Calculated properties

r²SCAN shifted to the HSE06 gap predicts that CsRuIO₆ (P312, No. 149) has a calculated absorption onset energy minus bandgap of 0.07 eV, a direct absorption edge (α = 10 μm⁻¹) of 2.05 eV and an ideal solar cell efficiency for a 0.5 μm thick absorber with direct absorption only of 20.1 %.
DFT (r2SCAN) gives AgBiMo₂O₈ (I-4, No. 82) a C11 of 136 GPa, a C12 of 81.3 GPa, a C13 of 62.3 GPa, a C33 of 121 GPa, a C44 of 24.9 GPa and a C66 of 41.8 GPa.
DFT (r2SCAN) predicts that Sr₃Al₂N₄ (C2/c, No. 15) has a bulk elastic modulus of 101 GPa.
hybrid DFT (HSE06) gives La₂Mn₂O₇ (Fd-3m, No. 227) a calculated VBM–CBM gap of 2.04 eV.
DFT (r2SCAN) gives Pt on top of c-BN(110) an interfacial energy per unit area (γ_int) of 3.68 J/m².
r²SCAN+D3(BJ) predicts that Hf₂TaSe₄Te₂ (P3m1, No. 156) (+0.5% uniaxial strain along [1-100]) has a N(E) within ~0.2 eV of E_F of 0.351 states/eV per atom, a strain energy of 0.207 meV/atom and a σ (uniaxial, tension positive) of 0.510 GPa.
r²SCAN with spin–orbit coupling gives hole carriers in BaCa₂MgSi₂O₈ (P-3, No. 147) (remark: The holes are so heavy that they may hop rather than move in bands, which the calculation assumes) a (PF/τ)_max (300 K) of 15 ×10¹⁰ W/(m K² s), a (PF/τ)_max (600 K) of 19 ×10¹⁰ W/(m K² s) and a (PF/τ)_max (900 K) of 20 ×10¹⁰ W/(m K² s).
DFT (PBEsol) gives Cu2HgSnS4 (I-42m) (+0.75% biaxial strain in the (001) plane) a lowest optical phonon frequency at Γ (imaginary shown as negative) of 45.08 cm^-1.
hybrid DFT (HSE06) gives Tm₂Te₄O₁₁ (C2/c, No. 15) (remark: 4f levels left out) a calculated VBM–CBM gap of 4.62 eV.
DFT (PBEsol) gives the (001) surface of UB₂C (Pmma, No. 51) (4.1 Å film) a N(E) within ~0.2 eV of E_F of 1.485 states/eV per atom.
DFT (r2SCAN) predicts that Ru₄Rh₄Pt (I4/mmm, No. 139) has a C11 of 549 GPa, a C12 of 146 GPa, a C13 of 207 GPa, a C33 of 494 GPa, a C44 of 224 GPa and a C66 of 144 GPa.
DFT (r2SCAN) predicts that manganese dicyanamide (MnC₄N₆) has an electron effective mass of 3.00 m₀.